At the PBEsol level, Ta5Co [Cmmm] shows a unit cell volume (Z = 2) of 196.3 Å³.